First-principles data

We ran PBEsol+DMFT on Ni4Mg2In5Sn (space group P-42m) and found that its electronic heat capacity coefficient γ is 13.40 mJ/(mol K²).

When Zr3Ru3Si2Ge (space group P-62m, no. 189) (P-62m ordered phase, 50% dissimilar pairs) is calculated with PBEsol+DMFT, the electronic heat capacity coefficient γ is 11.493 mJ/(mol K²).

When V6GaSn (space group Pm-3) is calculated with r2SCAN, the energy above hull is 35 meV/atom, the cohesive energy is 4.44 eV/atom, the states at Fermi level is 0.83 per eV per atom, the unenhanced Sommerfeld coefficient is 15.60 mJ/(mol K²), the density is 6.86 g/cm³ and the formation energy with spin-orbit coupling is -0.177 eV/atom.

When lukkulaisvaaraite (Ag2Pd14Te9) is calculated with r2SCAN, the energy above hull is 40 meV/atom, the cohesive energy is 3.67 eV/atom, the states at Fermi level is 0.37 per eV per atom, the unenhanced Sommerfeld coefficient is 21.8 mJ/(mol K²), the density is 9.71 g/cm³ and the formation energy with spin-orbit coupling is -0.313 eV/atom. Experiment gives it a density of 9.993 g/cm³ (lukkulaisvaaraite, calculated from X-ray cell).

We ran PBEsol+DMFT on TiTa2W3 (space group P4/mmm, no. 123) and found that its electronic heat capacity coefficient γ is 15.720 mJ/(mol K²).

We ran r2SCAN+rVV10 on Ba2GaTeS5 (space group Cmc21) and found that its energy above hull is 97 meV/atom, its cohesive energy is 4.15 eV/atom, its states at Fermi level is 0.06 per eV per atom, its unenhanced Sommerfeld coefficient is 1.26 mJ/(mol K²), its density is 4.42 g/cm³ and its formation energy with spin-orbit coupling is -1.327 eV/atom.

When a (100)-oriented surface of HoPd2Si2 (space group I4/mmm, no. 139) (d_slab = 4.1 Å) is calculated with PBEsol+DMFT, the electronic heat capacity coefficient γ is 8.115 mJ/(mol K²).

We ran r2SCAN on Sr4AuSn (space group C2/c, no. 15) and found that its energy above hull is 92 meV/atom, its cohesive energy is 2.89 eV/atom, its states at Fermi level is 0.70 per eV per atom, its unenhanced Sommerfeld coefficient is 9.84 mJ/(mol K²), its density is 4.67 g/cm³ and its formation energy with spin-orbit coupling is -0.587 eV/atom.

We ran r2SCAN on YbAgSb (space group Pnma, no. 62) and found that its energy above hull is 0.0 meV/atom, its cohesive energy is 3.25 eV/atom, its states at Fermi level is 0.31 per eV per atom, its unenhanced Sommerfeld coefficient is 2.19 mJ/(mol K²), its density is 9.17 g/cm³ and its formation energy with spin-orbit coupling is -0.757 eV/atom.

When C8H4Cl2S8 (space group C2/m) is calculated with r2SCAN+rVV10, the energy above hull is 257 meV/atom, the cohesive energy is 4.35 eV/atom, the states at Fermi level is 0.07 per eV per atom, the unenhanced Sommerfeld coefficient is 4.0 mJ/(mol K²) and the density is 2.10 g/cm³.

When Ba2GeSi (space group Amm2) is calculated with r2SCAN, the energy above hull is 7 meV/atom, the cohesive energy is 3.77 eV/atom, the states at Fermi level is 0.24 per eV per atom, the unenhanced Sommerfeld coefficient is 2.24 mJ/(mol K²) and the density is 4.82 g/cm³.

We ran r2SCAN+rVV10 on wurtzite InSb (space group P63mc) and found that its vibrational entropy (50 K) is 17.2 J/(mol K), its vibrational entropy (100 K) is 38.8 J/(mol K), its vibrational entropy (200 K) is 68.6 J/(mol K), its vibrational entropy (298 K) is 87.6 J/(mol K), its vibrational entropy (600 K) is 121.8 J/(mol K) and its vibrational entropy (1000 K) is 147.2 J/(mol K). In the lab, InSb (zincblende, F-43m) shows a standard entropy of 86.2 J/(mol K) (298 K).

We ran r2SCAN on LiIr5Be6 (space group Immm) and found that its energy above hull is 9 meV/atom, its cohesive energy is 5.55 eV/atom, its states at Fermi level is 0.30 per eV per atom, its unenhanced Sommerfeld coefficient is 8.4 mJ/(mol K²), its density is 13.25 g/cm³ and its formation energy with spin-orbit coupling is -0.531 eV/atom.

When Sc5HfPd6 (space group Immm, no. 71) is calculated with r2SCAN, the energy above hull is 12 meV/atom, the cohesive energy is 5.12 eV/atom, the states at Fermi level is 0.68 per eV per atom, the unenhanced Sommerfeld coefficient is 19.2 mJ/(mol K²), the density is 8.01 g/cm³ and the formation energy with spin-orbit coupling is -0.858 eV/atom.

When a slab cut parallel to the (0001) plane of MgFe6Ge4 (~13 Å thick, indexed on the ordered crystal's axes, outermost Ge replaced by Si) is calculated with PBEsol+DMFT, the electronic heat capacity coefficient γ is 214.1 mJ/(mol K²).

We ran r2SCAN on Y2MgPd3Al4 (space group P-4m2, no. 115) and found that its energy above hull is 92 meV/atom, its cohesive energy is 4.40 eV/atom, its states at Fermi level is 0.63 per eV per atom, its unenhanced Sommerfeld coefficient is 14.8 mJ/(mol K²) and its density is 5.48 g/cm³.

When Pd4ZnIn3 (space group P4/mmm, no. 123) is calculated with r2SCAN, the energy above hull is 22 meV/atom, the cohesive energy is 3.69 eV/atom, the states at Fermi level is 0.33 per eV per atom, the unenhanced Sommerfeld coefficient is 6.24 mJ/(mol K²) and the density is 10.47 g/cm³.

We ran r2SCAN on non-crystalline Fe0.85B0.1Co0.05 (remark: a learned potential made the glass) and found that its vibrational entropy at 300 K is 3.26 k_B per atom and its zero-point energy is 43.0 meV/atom.

When VTe2 (space group R3m, no. 160) (at a pressure of 1 GPa) is calculated with PBEsol+DMFT, the electronic heat capacity coefficient γ is 17.493 mJ/(mol K²).

When monoclinic ScOF (space group P21/c) is calculated with r2SCAN, the vibrational entropy (50 K) is 1.5 J/(mol K), the vibrational entropy (100 K) is 9.3 J/(mol K), the vibrational entropy (200 K) is 32.1 J/(mol K), the vibrational entropy (298 K) is 53.1 J/(mol K), the vibrational entropy (600 K) is 98.7 J/(mol K) and the vibrational entropy (1000 K) is 135.3 J/(mol K).

When La3BiAsO (space group P21/m, no. 11) is calculated with r2SCAN+rVV10, the energy above hull is 48 meV/atom, the cohesive energy is 5.60 eV/atom, the states at Fermi level is 0.41 per eV per atom, the unenhanced Sommerfeld coefficient is 5.82 mJ/(mol K²), the density is 6.52 g/cm³ and the formation energy with spin-orbit coupling is -2.068 eV/atom.

We ran PBEsol+DMFT on a slab cut parallel to the (100) plane of Y2Ni2Sn (~7 Å thick, indexed on the ordered crystal's axes, outermost Ni replaced by Pt) and found that its electronic heat capacity coefficient γ is 8.320 mJ/(mol K²).

When Bi2MgTe4 (space group R-3m, no. 166) is calculated with r2SCAN+rVV10, the vibrational entropy (50 K) is 66.5 J/(mol K), the vibrational entropy (100 K) is 152.6 J/(mol K), the vibrational entropy (200 K) is 262.5 J/(mol K), the vibrational entropy (298 K) is 329.7 J/(mol K), the vibrational entropy (600 K) is 450.8 J/(mol K) and the vibrational entropy (1000 K) is 539.7 J/(mol K).

We ran r2SCAN on Ba2ScPt4Ga3 (space group P-4m2) and found that its energy above hull is 79 meV/atom, its cohesive energy is 4.86 eV/atom, its states at Fermi level is 0.58 per eV per atom, its unenhanced Sommerfeld coefficient is 13.6 mJ/(mol K²), its density is 10.05 g/cm³ and its formation energy with spin-orbit coupling is -0.895 eV/atom.